rhombohedral Bi2CdPtO6 (space group R3, no. 146) by r²SCAN → convex hull distance ΔE_hull 60 meV atom⁻¹, energy of cohesion 3.90 eV per atom, mass density 9.79 g/cm³, ΔEf with SOC -0.986 eV per atom
TlHSeO4 (space group P21/m) by r²SCAN → convex hull distance ΔE_hull 27 meV atom⁻¹, energy of cohesion 3.46 eV per atom, mass density 5.37 g/cm³, ΔEf with SOC -0.811 eV per atom
triclinic NaAgCuF5 (space group P-1, no. 2) by r²SCAN+U → convex hull distance ΔE_hull 35 meV atom⁻¹, mass density 4.55 g/cm³
CsCaCrF6 (space group Imma) by r²SCAN+U → convex hull distance ΔE_hull 14 meV atom⁻¹, mass density 3.61 g/cm³
monoclinic Tl3PaSn2S6 (space group C2/m, no. 12) by r²SCAN+rVV10 → convex hull distance ΔE_hull 0.0 meV atom⁻¹, energy of cohesion 4.17 eV per atom, mass density 6.59 g/cm³, ΔEf with SOC -0.860 eV per atom
Li5Ni3Co2O10 (space group P-1) by r²SCAN+U → convex hull distance ΔE_hull 43 meV atom⁻¹, mass density 4.87 g/cm³
rhombohedral RbU(BO3)2 (space group R-3, no. 148) by r²SCAN+U → convex hull distance ΔE_hull 12 meV atom⁻¹, mass density 4.93 g/cm³
rhombohedral Rb4Ce3BiTe8 (space group R-3m, no. 166) by r²SCAN+rVV10 → convex hull distance ΔE_hull 6 meV atom⁻¹, energy of cohesion 3.86 eV per atom, mass density 5.24 g/cm³, ΔEf with SOC -1.402 eV per atom
triclinic Ra2Po3 (space group P-1, no. 2) by r²SCAN+rVV10 → convex hull distance ΔE_hull 68 meV atom⁻¹, energy of cohesion 3.49 eV per atom, mass density 7.60 g/cm³, ΔEf with SOC -1.264 eV per atom
monoclinic RaCeCl4 (space group C2/c, no. 15) by r²SCAN+U → convex hull distance ΔE_hull 0.0 meV atom⁻¹, mass density 4.47 g/cm³
monoclinic RbAlP2Se7 (space group C2, no. 5) by r²SCAN+rVV10 → convex hull distance ΔE_hull 2 meV atom⁻¹, energy of cohesion 3.33 eV per atom, mass density 3.96 g/cm³
tetragonal PaPuO4 (space group I4_1/amd, no. 141) by r²SCAN+U → convex hull distance ΔE_hull 0.0 meV atom⁻¹, mass density 11.03 g/cm³
RbPdInF6 (space group C2) by r²SCAN → convex hull distance ΔE_hull 105 meV atom⁻¹, energy of cohesion 3.73 eV per atom, mass density 4.08 g/cm³
orthorhombic LaAcS3 (space group Pnma, no. 62) by r²SCAN+rVV10 → convex hull distance ΔE_hull 0.0 meV atom⁻¹, energy of cohesion 6.01 eV per atom, mass density 5.84 g/cm³, ΔEf with SOC -2.552 eV per atom
monoclinic K3Cr(CO3)(PO4) (space group P2_1/m, no. 11) by r²SCAN+U → convex hull distance ΔE_hull 66 meV atom⁻¹, mass density 2.92 g/cm³
monoclinic KLi3Cu4F12 (space group C2/m, no. 12) by r²SCAN → convex hull distance ΔE_hull 36 meV atom⁻¹, energy of cohesion 3.92 eV per atom, mass density 4.08 g/cm³
rhombohedral Ba2Pb(AsO4)2 (space group R-3m, no. 166) by r²SCAN → convex hull distance ΔE_hull 11 meV atom⁻¹, energy of cohesion 4.88 eV per atom, mass density 6.30 g/cm³, ΔEf with SOC -2.128 eV per atom
Na2NpBr6 (space group P42/mnm) by r²SCAN+U → convex hull distance ΔE_hull 0.0 meV atom⁻¹, mass density 4.18 g/cm³
Ra3Sc2O5F2 (space group I4/mmm) by r²SCAN → convex hull distance ΔE_hull 0.0 meV atom⁻¹, energy of cohesion 5.93 eV per atom, mass density 7.33 g/cm³, ΔEf with SOC -3.562 eV per atom
rhombohedral K3Na3PuI8 (space group R-3m, no. 166) by r²SCAN+U → convex hull distance ΔE_hull 11 meV atom⁻¹, mass density 3.86 g/cm³
C16H14F3NO3 (space group P-1) by r²SCAN+rVV10 → convex hull distance ΔE_hull 324 meV atom⁻¹, energy of cohesion 4.96 eV per atom, mass density 1.59 g/cm³
KTlCdGeTe4 (space group I222) by r²SCAN+rVV10 → convex hull distance ΔE_hull 0.0 meV atom⁻¹, energy of cohesion 2.87 eV per atom, mass density 6.11 g/cm³, ΔEf with SOC -0.513 eV per atom
Tl2CuF4 (space group I4/mmm) by r²SCAN+U → convex hull distance ΔE_hull 7 meV atom⁻¹, mass density 7.69 g/cm³, ΔEf with SOC -1.872 eV per atom
monoclinic MnFe2(PO4)3 (space group Pm, no. 6) by r²SCAN+U → convex hull distance ΔE_hull 8 meV atom⁻¹, mass density 3.64 g/cm³
cubic RbBaRhH6 (space group F-43m, no. 216) by r²SCAN → convex hull distance ΔE_hull 0.0 meV atom⁻¹, energy of cohesion 3.03 eV per atom, mass density 4.06 g/cm³
tetragonal CsMnP (space group P4/nmm, no. 129) by r²SCAN+rVV10 → convex hull distance ΔE_hull 0.0 meV atom⁻¹, energy of cohesion 3.28 eV per atom, mass density 4.60 g/cm³
triclinic RbCuHg2I6 (space group P1, no. 1) by r²SCAN+rVV10 → convex hull distance ΔE_hull 43 meV atom⁻¹, energy of cohesion 2.06 eV per atom, mass density 5.31 g/cm³, ΔEf with SOC -0.538 eV per atom
triclinic C12H12N2O4 (space group P-1, no. 2) by r²SCAN+rVV10 → convex hull distance ΔE_hull 160 meV atom⁻¹, energy of cohesion 5.06 eV per atom, mass density 1.53 g/cm³
orthorhombic BaSn2IF5 (space group Pmma, no. 51) by r²SCAN → convex hull distance ΔE_hull 0.0 meV atom⁻¹, energy of cohesion 4.31 eV per atom, mass density 5.36 g/cm³, ΔEf with SOC -2.722 eV per atom
triclinic Na3AlF7 (space group P-1, no. 2) by r²SCAN → convex hull distance ΔE_hull 57 meV atom⁻¹, energy of cohesion 4.22 eV per atom, mass density 2.94 g/cm³
monoclinic RbNpCl5 (space group C2/c, no. 15) by r²SCAN+U → convex hull distance ΔE_hull 26 meV atom⁻¹, mass density 3.31 g/cm³
triclinic PtC8H12S4 (space group P-1, no. 2) by r²SCAN+rVV10 → convex hull distance ΔE_hull 89 meV atom⁻¹, energy of cohesion 4.44 eV per atom, mass density 2.57 g/cm³, ΔEf with SOC -0.118 eV per atom